{"formula": "amorphous AlHfON (31.4 at.% Al, 11.6 at.% Hf, 30.2 at.% O and 26.8 at.% N)", "xc": "r2SCAN+rVV10", "remark": "a learned potential made the glass", "mean Born charge (Al) [e]": 2.75, "mean Born charge (Hf) [e]": 4.49, "mean Born charge (N) [e]": -2.63, "mean Born charge (O) [e]": -2.25}
{"formula": "amorphous tantalum hafnium aluminum oxide (Hf/(Ta+Hf+Al) = 0.28, Al/(Ta+Hf+Al) = 0.22)", "xc": "r2SCAN+rVV10", "remark": "a learned potential made the glass", "mean Born charge (Al) [e]": 3.15, "mean Born charge (Hf) [e]": 5.04, "mean Born charge (O) [e]": -2.35, "mean Born charge (Ta) [e]": 5.80}
{"formula": "amorphous Sb47Se53", "xc": "r2SCAN+rVV10", "remark": "a learned potential made the glass", "mean Born charge (Sb) [e]": 2.59, "mean Born charge (Se) [e]": -2.30}
{"formula": "amorphous Zn68Sn25Al7 oxide", "xc": "r2SCAN+rVV10", "remark": "a learned potential made the glass", "mean Born charge (Al) [e]": 2.82, "mean Born charge (O) [e]": -2.05, "mean Born charge (Sn) [e]": 3.92, "mean Born charge (Zn) [e]": 2.14}
{"formula": "amorphous tantalum bismuth niobium oxide (Bi/(Ta+Bi+Nb) = 0.26, Nb/(Ta+Bi+Nb) = 0.24)", "xc": "r2SCAN+rVV10", "remark": "a learned potential made the glass", "mean Born charge (Bi) [e]": 4.40, "mean Born charge (Nb) [e]": 6.07, "mean Born charge (O) [e]": -2.51, "mean Born charge (Ta) [e]": 6.01}
{"formula": "amorphous silicon barium boron oxide (Ba/(Si+Ba+B) = 0.15, B/(Si+Ba+B) = 0.11)", "xc": "r2SCAN+rVV10", "remark": "a learned potential made the glass", "mean Born charge (B) [e]": 2.21, "mean Born charge (Ba) [e]": 2.55, "mean Born charge (O) [e]": -1.68, "mean Born charge (Si) [e]": 3.22}
{"formula": "amorphous Ta-Nb-O (cation ratio Ta:Nb = 53:47)", "xc": "r2SCAN+rVV10", "remark": "a learned potential made the glass; the cells have voids", "mean Born charge (Nb) [e]": 6.11, "mean Born charge (O) [e]": -2.46, "mean Born charge (Ta) [e]": 6.24}
{"formula": "amorphous indium zinc tungsten oxide (Zn/(In+Zn+W) = 0.23, W/(In+Zn+W) = 0.13)", "xc": "r2SCAN+rVV10", "remark": "a learned potential made the glass", "mean Born charge (In) [e]": 3.36, "mean Born charge (O) [e]": -2.17, "mean Born charge (W) [e]": 6.08, "mean Born charge (Zn) [e]": 2.19}